{"compound": "Fe13Ge2", "space_group": "P-1", "system": "(212) surface", "method": "r2SCAN", "vacuum work function [eV]": 4.67}
{"compound": "Zr2Ta3Ir", "space_group": "P63/mmc", "system": "(0001) surface, ending in half a plane of Zr over Ir", "method": "r2SCAN", "vacuum work function [eV]": 3.41}
{"compound": "Mg-Ir compound Mg₃Ir", "space_group": "P6₃cm", "system": "(10-11) slab, outermost layer half a plane of Ir, subsurface 2 Mg", "method": "r2SCAN", "vacuum work function [eV]": 3.60}
{"compound": "Zr-In-Al compound ZrIn₂Al", "space_group": "I4/mmm", "system": "(100) slab, 10.3-Å-thick slab", "method": "LDA", "vacuum work function [eV]": 4.12}
{"compound": "delta′-Ti2N", "space_group": "I41/amd", "system": "(101) surface", "method": "r2SCAN", "vacuum work function [eV]": 2.84}
{"compound": "Nb", "space_group": "Im-3m", "system": "(100) surface, ending in Nb over Nb", "method": "r2SCAN", "vacuum work function [eV]": 3.53, "expt.": "work function = 3.95 eV (bcc, single crystal, (100) face, thermionic emission)"}
{"compound": "TaW3", "space_group": "Fm-3m", "system": "(110) surface", "method": "r2SCAN+rVV10", "vacuum work function [eV]": 4.89}
{"compound": "cubic RhSi", "space_group": "P2₁3", "system": "(210) slab", "method": "PBEsol", "vacuum work function [eV]": 4.91}
{"compound": "V4O7", "space_group": "P-1", "system": "(214) surface, ending in 1.5 O (out of 2 O) over 0.5 O (out of 2 O) and V4O3", "method": "r2SCAN", "vacuum work function [eV]": 5.00}
{"compound": "SrPtSb-type BaPtAs", "system": "(11-20) slab", "method": "r2SCAN", "vacuum work function [eV]": 3.25}
{"compound": "Sr2CoO4", "space_group": "I4/mmm", "system": "(101) surface, ending in CoO over O", "method": "r2SCAN", "vacuum work function [eV]": 4.94}
{"compound": "strontium boride (SrB₆)", "space_group": "Pm-3m", "system": "(100) slab, outermost layer Sr, subsurface B", "method": "r2SCAN", "vacuum work function [eV]": 2.90, "expt.": "SrB6 (Pm-3m): work function = 2.67 eV (Richardson constant 0.14 A/cm2K2)"}